DFT results

| crystal | space group | method | result |
|---|---|---|---|
| AlFe4Si3 | P4/mmm | r2SCAN meta-GGA | volume of the conventional unit cell 83.10 Å³; number of atoms in the cell 8 |
| Sn2Ge3Se5 | C2/m | GGA-PBE | unit-cell volume (20 atoms) 493.1 Å³; volume per atom 24.65 Å³ |